Simulation summary

Al2Sc4YN7 [Cm] by DFT-PBEsol → unit-cell volume (Z = 2) 306.6 Å³, volume per atom 10.95 Å³
2H-vanadium diselenide by BEEF-vdW → unit-cell volume 134.5 Å³, number of formula units Z 2
AuMo3 [Pm-3n] by AM05 → unit-cell volume 124.1 Å³, number of atoms in the cell 8, volume per atom 15.51 Å³
MgNi7Ti4O16 [R-3m] by DFT-HSE06 → unit-cell volume (hexagonal axes) 868.6 Å³, number of atoms in the cell 84, volume per atom 10.34 Å³